compound; space group; theory; remark; result; observed
K2CaMgF6; P4/mmm; r2SCAN; -; "distance to the convex hull 32 meV per atom; atomization energy per atom 4.70 eV atom⁻¹; density ρ 2.87 g/cm3"; -
weberite Na2CuFeF7; No. 15; r²SCAN+U; -; "distance to the convex hull 7 meV per atom; density ρ 3.59 g/cm3"; -
orthorhombic K2 O6 P1 Sb1; No. 62; r2SCAN; -; "distance to the convex hull 0.0 meV per atom; atomization energy per atom 4.62 eV atom⁻¹; density ρ 3.54 g/cm3; spin-orbit-corrected formation energy per atom -2.150 eV atom⁻¹"; density 3.53 g/cm³ (orthorhombic, X-ray density from cell)
monoclinic cesium cobalt ruthenium chloride CsCoRuCl6; No. 5; r²SCAN+U+rVV10; -; "distance to the convex hull 57 meV per atom; density ρ 3.21 g/cm3"; -
C16H10O6; P21/c; r²SCAN+rVV10; -; "distance to the convex hull 217 meV per atom; atomization energy per atom 5.47 eV atom⁻¹; density ρ 1.62 g/cm3"; -
rhombohedral potassium protactinium arsenide KPaAs2; No. 166; r²SCAN+rVV10; -; "distance to the convex hull 0.0 meV per atom; atomization energy per atom 4.47 eV atom⁻¹; density ρ 5.92 g/cm3; spin-orbit-corrected formation energy per atom -1.016 eV atom⁻¹"; -
orthorhombic Y-In-Ga compound Y3InGa; No. 42; r2SCAN; -; "distance to the convex hull 0.0 meV per atom; atomization energy per atom 4.16 eV atom⁻¹; density ρ 5.57 g/cm3"; -
orthorhombic sodium yttrium orthosilicate; No. 62; r2SCAN; -; "distance to the convex hull 0.0 meV per atom; atomization energy per atom 6.25 eV atom⁻¹; density ρ 3.70 g/cm3"; -
orthorhombic B1 H3 Se1; No. 26; r²SCAN+rVV10; -; "distance to the convex hull 0.0 meV per atom; atomization energy per atom 3.30 eV atom⁻¹; density ρ 2.58 g/cm3"; -
triclinic rubidium chromium sulfide Rb3CrS3; No. 2; r²SCAN+rVV10; -; "distance to the convex hull 22 meV per atom; atomization energy per atom 3.42 eV atom⁻¹; density ρ 3.22 g/cm3"; -
tetragonal francium lithium zinc selenide FrLiZnSe2; No. 119; r²SCAN+rVV10; -; "distance to the convex hull 0.0 meV per atom; density ρ 5.78 g/cm3; spin-orbit-corrected formation energy per atom -1.255 eV atom⁻¹"; -
monoclinic C12H6N2O2S2; No. 14; r²SCAN+rVV10; -; "distance to the convex hull 249 meV per atom; atomization energy per atom 5.42 eV atom⁻¹; density ρ 1.71 g/cm3"; -
monoclinic C8H6N2O; No. 14; r²SCAN+rVV10; -; "distance to the convex hull 232 meV per atom; atomization energy per atom 5.27 eV atom⁻¹; density ρ 1.53 g/cm3"; -
tetragonal Ag2 Cd1 Se4 Si1; No. 121; r²SCAN+rVV10; -; "distance to the convex hull 30 meV per atom; atomization energy per atom 3.32 eV atom⁻¹; density ρ 5.52 g/cm3"; -
Tl2ThI4Cl2; C2/m; r²SCAN+rVV10; -; "distance to the convex hull 57 meV per atom; atomization energy per atom 3.55 eV atom⁻¹; density ρ 5.90 g/cm3; spin-orbit-corrected formation energy per atom -1.337 eV atom⁻¹"; -
orthorhombic thallium iodide; No. 63; r²SCAN+rVV10; -; "distance to the convex hull 0.0 meV per atom; atomization energy per atom 2.63 eV atom⁻¹; density ρ 7.20 g/cm3; spin-orbit-corrected formation energy per atom -0.641 eV atom⁻¹"; cohesive energy 2.1 eV per atom, density 7.1 g/cm³ (298 K), formation enthalpy -123.8 kJ/mol (298 K)
tetragonal cadmium gold oxide CdAu2O4; No. 88; r2SCAN; -; "distance to the convex hull 0.0 meV per atom; atomization energy per atom 3.34 eV atom⁻¹; density ρ 10.64 g/cm3; spin-orbit-corrected formation energy per atom -0.611 eV atom⁻¹"; -
tetragonal barium magnesium vanadium oxide BaMg2V2O8; No. 142; r2SCAN; -; "distance to the convex hull 0.0 meV per atom; atomization energy per atom 5.85 eV atom⁻¹; density ρ 4.24 g/cm3"; -
hexagonal Cl4 Gd1 H2 Tm1; No. 187; r²SCAN+rVV10; 4f levels left out; "distance to the convex hull 6 meV per atom; density ρ 5.06 g/cm3; net moment μ_net not counting the thulium 4f electrons 0.00 μB per formula unit"; -
triclinic C16H12Mn3N2O16; No. 2; r²SCAN+rVV10; -; "distance to the convex hull 145 meV per atom; atomization energy per atom 5.29 eV atom⁻¹; density ρ 2.30 g/cm3"; -
orthorhombic aluminum molybdenum oxide AlMoO4; No. 65; r²SCAN+U; -; "distance to the convex hull 23 meV per atom; density ρ 5.17 g/cm3"; -
tetragonal calcium magnesium manganese chloride CaMgMnCl6; No. 102; r²SCAN+U; -; "distance to the convex hull 27 meV per atom; density ρ 2.52 g/cm3"; -
triclinic lithium lanthanum vanadium oxide LiLa2VO6; No. 2; r2SCAN; -; "distance to the convex hull 0.0 meV per atom; atomization energy per atom 6.36 eV atom⁻¹; density ρ 5.13 g/cm3"; -
Pb2Ir2O7 pyrochlore; -; r2SCAN; -; "distance to the convex hull 0.0 meV per atom; atomization energy per atom 4.72 eV atom⁻¹; density ρ 11.16 g/cm3; spin-orbit-corrected formation energy per atom -1.064 eV atom⁻¹"; -
CsRbEu2Bi2; P4mm; r²SCAN+rVV10; -; "distance to the convex hull 17 meV per atom; atomization energy per atom 2.75 eV atom⁻¹; density ρ 5.65 g/cm3; spin-orbit-corrected formation energy per atom -0.821 eV atom⁻¹"; -
CrO(AsO4); P21/c; r²SCAN+U+rVV10; -; "distance to the convex hull 55 meV per atom; density ρ 4.41 g/cm3"; -
triclinic C22H13ClN2; No. 2; r²SCAN+rVV10; -; "distance to the convex hull 288 meV per atom; atomization energy per atom 5.46 eV atom⁻¹; density ρ 1.45 g/cm3"; -
Cs3Ac3USe8; R-3m; r²SCAN+rVV10; -; "distance to the convex hull 33 meV per atom; atomization energy per atom 4.74 eV atom⁻¹; density ρ 5.46 g/cm3"; -
trigonal Cr1 O6 Pr1 Te1; No. 163; r²SCAN+U; 4f levels left out; "distance to the convex hull 0.0 meV per atom; density ρ 5.81 g/cm3; net magnetisation without the 4f contribution 0.00 μB per formula unit; spin-orbit-corrected formation energy per atom -2.353 eV atom⁻¹"; -
monoclinic Cr2 Fe1 S3 Se1; No. 8; r2SCAN; -; "distance to the convex hull 33 meV per atom; atomization energy per atom 4.13 eV atom⁻¹; density ρ 4.51 g/cm3"; -
cubic cesium manganese indium chloride Cs4Mn3InCl12; No. 229; r²SCAN+U+rVV10; -; "distance to the convex hull 38 meV per atom; density ρ 3.73 g/cm3"; -
pyrochlore gadolinium stannate; -; r2SCAN; -; "distance to the convex hull 0.0 meV per atom; atomization energy per atom 5.93 eV atom⁻¹; density ρ 7.67 g/cm3; spin-orbit-corrected formation energy per atom -2.797 eV atom⁻¹"; -